Formula; Space group; System; Theory; Surface energy γ [J/m2]
Ba5Bi2O2; Pnma; (001) surface; r2SCAN+rVV10; 0.57
Mg3ZnS4; P3m1; (11-21) surface; DFT (r2SCAN); 0.75